Computed values

| Crystal | Symmetry | Functional | Remark | Highest optical phonon frequency at Γ [1/cm] |
|---|---|---|---|---|
| Sr2GeSe4 | P21 | r2SCAN+rVV10 | without LO-TO splitting | 296 |
| Na2SrI4 | C2/m | PET-OMat-S+D3(BJ) (machine-learned potential) | without LO-TO splitting | 168 |